Computed values

Ni₂B(101)/Au(001) interface
functional: r2SCAN+rVV10
work of separation: 3.03 J/m²
work of adhesion (at most twice the metal's surface energy): 2.79 J/m²
contact angle: 0 degrees
spacing: 1.85 Å

δ-NbN(100) on top of cubic Cu₃Au(110)
functional: r2SCAN+rVV10
work of separation: 1.91 J/m²
shortest distance across: 2.07 Å
contact potential: -1.42 eV